formula & space group & functional & remark & result \\
\hline
zinc-blende AlAs & F$\bar{4}$3m & r²SCAN & - & volume of the conventional unit cell (8 atoms) 182.9 Å³; volume per atom 22.86 Å³ \\
hexagonal YO & P6$_3$/mmc & HSE & - & volume of the conventional unit cell 55.56 Å³; number of atoms in the cell 4 \\
orthorhombic ScMoB$_4$ & Pmma & r²SCAN & - & volume of the conventional unit cell 110.4 Å³; number of atoms in the cell 12 \\
orthorhombic In$_2$Al$_2$NAs$_3$ & Pmm2 & GFN1-xTB (tight binding) & doubtful: it relaxed to a cell whose proportions differ from the given one's by over 8% & volume of the conventional unit cell 162.7 Å³; number of atoms in the cell 8 \\
tetragonal LaFe$_2$Si$_2$ & I4/mmm & SevenNet-0 (machine-learned potential) & - & volume of the conventional unit cell 162.9 Å³; number of formula units Z 2 \\
Pb3Cr2(PO4)4 & P21/c & r²SCAN+U & - & volume of the conventional unit cell (Z = 2) 671.0 Å³ \\
rock-salt CaTe & Fm-3m & r²SCAN+D3(BJ) & - & volume of the conventional unit cell (Z = 4) 255.4 Å³ \\
tetragonal Ta$_5$Ga$_3$ & I4/mcm & GGA-PBEsol & - & volume of the conventional unit cell (Z = 4) 526.8 Å³ \\